Simulation summary

## ordered Ta0.75Nb0.25Co3 in Cmmm, orthorhombic, neutral Co vacancy (site 4 of 4), 32 atoms/cell
PBEsol+DMFT results
largest persistent d-electron local moment in the paramagnet: 0.255 μB
maximum instantaneous local moment of a d shell: 1.730 μB

## NiCo2Pt6Mg3 in C2/m, monoclinic
PBEsol+DMFT results
largest persistent d-electron local moment in the paramagnet: 1.566 μB
maximum instantaneous local moment of a d shell: 1.877 μB
effective mass enhancement: 3.401

## SnFe2Sr3O9 in P-3m1, trigonal
PBEsol+DMFT results
largest persistent d-electron local moment in the paramagnet: 3.794 μB
maximum instantaneous local moment of a d shell: 3.951 μB

## MnGe4Se5(110) surface in I4, tetragonal, film thickness 12.3 Å
PBEsol+DMFT results
largest persistent d-electron local moment in the paramagnet: 4.766 μB
maximum instantaneous local moment of a d shell: 4.791 μB

## LiNi5P in P4/mmm, tetragonal, +4.5% axial strain along [110] at fixed cross-section
PBEsol+DMFT results
largest persistent d-electron local moment in the paramagnet: 0.380 μB
maximum instantaneous local moment of a d shell: 1.001 μB
effective mass enhancement: 1.787

## CrSi2 in I4/mmm, tetragonal
PBEsol+DMFT results
largest persistent d-electron local moment in the paramagnet: 0.058 μB
maximum instantaneous local moment of a d shell: 1.764 μB
effective mass enhancement: 1.130

## L12 FePt3 in Pm-3m, +1.6% uniaxial strain along [111]
PBEsol+DMFT results
remark: not the ground state
largest persistent d-electron local moment in the paramagnet: 2.936 μB
maximum instantaneous local moment of a d shell: 3.071 μB

## CoLuC2 in Amm2, orthorhombic
PBEsol+DMFT results
largest persistent d-electron local moment in the paramagnet: 0.127 μB
maximum instantaneous local moment of a d shell: 1.421 μB
effective mass enhancement: 1.257

## WMoSTe3 in P3m1
PBEsol+DMFT results
largest persistent d-electron local moment in the paramagnet: 0.000 μB
maximum instantaneous local moment of a d shell: 1.782 μB
effective mass enhancement: 1.099

## Ba2MnTaO6 in Fm-3m
PBEsol+DMFT results
largest persistent d-electron local moment in the paramagnet: 3.890 μB
maximum instantaneous local moment of a d shell: 3.969 μB

## RhSr2BaO5(010) surface in Immm, orthorhombic, film thickness 5.9 Å
PBEsol+DMFT results
largest persistent d-electron local moment in the paramagnet: 0.715 μB
maximum instantaneous local moment of a d shell: 1.391 μB

## ordered V2In0.5Al0.5C in P-6m2, hexagonal
PBEsol+DMFT results
largest persistent d-electron local moment in the paramagnet: 0.178 μB
maximum instantaneous local moment of a d shell: 1.814 μB
effective mass enhancement: 1.224

## Mn4Al3Si in P4/mmm, +2.25% biaxial strain in the (001) plane, other dimensions held
PBEsol+DMFT results
largest persistent d-electron local moment in the paramagnet: 2.240 μB
maximum instantaneous local moment of a d shell: 2.745 μB

## InRuMg2 in Cmcm, orthorhombic
PBEsol+DMFT results
largest persistent d-electron local moment in the paramagnet: 0.072 μB
maximum instantaneous local moment of a d shell: 1.341 μB
effective mass enhancement: 1.132

## Pt6Co5W in Cmmm, orthorhombic
PBEsol+DMFT results
largest persistent d-electron local moment in the paramagnet: 1.675 μB
maximum instantaneous local moment of a d shell: 1.908 μB

## CuFeSb2Te2 in Pmc2_1, orthorhombic
PBEsol+DMFT results
remark: not the ground state
largest persistent d-electron local moment in the paramagnet: 2.531 μB
maximum instantaneous local moment of a d shell: 2.680 μB

## Al4CoPt5 in P4/mmm, tetragonal
PBEsol+DMFT results
largest persistent d-electron local moment in the paramagnet: 1.761 μB
maximum instantaneous local moment of a d shell: 1.933 μB

## inverse Heusler Fe2CoSi in F-43m, Ni substituting for Co, 1 in 8
PBEsol+DMFT results
largest persistent d-electron local moment in the paramagnet: 2.417 μB
maximum instantaneous local moment of a d shell: 2.659 μB

## Ti3B2O in Immm
PBEsol+DMFT results
largest persistent d-electron local moment in the paramagnet: 0.039 μB
maximum instantaneous local moment of a d shell: 1.511 μB
effective mass enhancement: 1.098

## Cu2BeSiTe4 in I-42m, tetragonal, Mn-on-Cu substitution, on 1 of 8 sublattice sites
PBEsol+DMFT results
largest persistent d-electron local moment in the paramagnet: 4.759 μB
maximum instantaneous local moment of a d shell: 4.786 μB

## Pt, (111) thin film, about 9 Å thick, with nickel in place of the outermost platinum
PBEsol+DMFT results
largest persistent d-electron local moment in the paramagnet: 0.846 μB
maximum instantaneous local moment of a d shell: 1.051 μB

## MnRuSe2 in P-4m2, sheet, 2 layers
PBEsol+DMFT results
largest persistent d-electron local moment in the paramagnet: 2.827 μB
maximum instantaneous local moment of a d shell: 3.236 μB

## 1T-PdTe2
PBEsol+DMFT results
largest persistent d-electron local moment in the paramagnet: 0.028 μB
maximum instantaneous local moment of a d shell: 0.816 μB

## Pd2BaSi in P6_3/mmc, hexagonal
PBEsol+DMFT results
largest persistent d-electron local moment in the paramagnet: 0.016 μB
maximum instantaneous local moment of a d shell: 0.627 μB
effective mass enhancement: 1.008